Simulation summary

compound & symmetry & method & remark & result \\
\hline
Fe-Co-Pt compound Fe$_{2}$CoPt & I4/mmm & PET-OMat-S (machine-learned potential) & - & volume of the unit cell (Z = 2) 101.4 Å³ \\
Ca$_{16}$Cr$_{15}$O$_{42}$(SO$_{6}$) & P$\bar{1}$ & r2SCAN+U & - & unit cell volume (80 atoms) 836.8 Å³ \\
magnesium cadmium zinc oxide (MgCd$_{2}$ZnO$_{4}$) & P3m1 & DFT (PBE) & - & volume of the conventional unit cell 116.4 Å³; number of formula units Z 1; volume per atom 14.55 Å³ \\
Ta-Nb-Ir compound Ta$_{4}$NbIr$_{5}$ & P4/mmm & DFT (PBEsol) & - & volume of the conventional unit cell 156.0 Å³; number of formula units Z 1 \\
LiCu3 & Pm-3m & WC & - & volume of the conventional unit cell 45.34 Å³; number of atoms in the cell 4 \\
InGeSe & R$\bar{3}$m & r2SCAN+rVV10 & - & cell volume (hexagonal axes, Z = 6) 490.9 Å³; volume per atom 27.27 Å³ \\
Mg4Sc4ZnCu & Cmmm & hybrid DFT (HSE06) & - & unit cell volume (20 atoms) 424.6 Å³; volume per atom 21.23 Å³ \\
scandium palladium silicide (ScPd$_{2}$Si) & Cmcm & DFT (r2SCAN) & - & volume of the conventional unit cell 254.2 Å³; number of atoms in the cell 16 \\
CoCu2 & P-3m1 & PET-OMat-S (machine-learned potential) & - & unit cell volume (Z = 1) 34.39 Å³ \\
AgSi4 & Fmmm & DFT (PBEsol) & - & unit cell volume 346.9 Å³; number of atoms in the cell 20 \\
Ru-Ni compound RuNi & P3m1 & DFT (PBE) & - & unit cell volume 75.22 Å³; number of formula units Z 3 \\
Rb$_{5}$Ti$_{4}$O$_{6}$F$_{9}$ & P6$_{3}$/mmc & hybrid DFT (HSE06) & - & cell volume 702.7 Å³; number of atoms in the cell 48 \\
Zr2N2O & C2/m & DFT (r2SCAN) & - & unit cell volume (Z = 4) 294.9 Å³ \\
hcp Ta & - & EAM (force field) & doubtful: it relaxed to a cell whose proportions differ from the given one's by over 8% & unit cell volume (2 atoms) 35.49 Å³; volume per atom 17.75 Å³ \\
CoFe$_{2}$GeO$_{6}$ & R3 & r2SCAN+U & - & unit cell volume (hexagonal axes, 30 atoms) 300.3 Å³ \\
HfPtS$_{3}$Se & Pm & PET-OMAD-S+D3(BJ) (machine-learned potential) & doubtful: it relaxed to a cell whose proportions differ from the given one's by over 8% & unit cell volume 113.9 Å³; number of formula units Z 1 \\
SbTeI & C2/m & BLYP & it relaxed far from the starting structure & conventional cell volume (Z = 4) 862.2 Å³ \\
hafnium tantalum nitride (HfTa$_{2}$N) & P4/nmm & DFT (r2SCAN) & - & conventional cell volume (Z = 2) 120.9 Å³ \\
KH$_{2}$PO$_{4}$ & P$\bar{1}$ & DFT (r2SCAN) & - & unit cell volume (Z = 4) 388.5 Å³ \\
indium aluminum phosphide (In$_{4}$AlP$_{5}$) & I$\bar{4}$ & DFT (PBE) & - & cell volume V 503.3 Å³; number of formula units Z 2 \\
Ni-Ag-Cu-Al compound NiAgCuAl & F$\bar{4}$3m & PW91 & - & unit cell volume 220.4 Å³; number of formula units Z 4; volume per atom 13.77 Å³ \\
Sr-Pd-Au-Ga compound SrPdAuGa$_{2}$ & I$\bar{4}$m2 & DFT (r2SCAN) & - & volume of the conventional unit cell 208.4 Å³; number of formula units Z 2 \\
LiSbTe2 & R-3m & PET-OMAD-S (machine-learned potential) & - & unit-cell volume (hexagonal axes) 327.7 Å³; number of formula units Z 3; volume per atom 27.31 Å³ \\
Ta4SbC2As & P-6m2 & SOGGA & - & unit cell volume 116.8 Å³; number of formula units Z 1; volume per atom 14.60 Å³ \\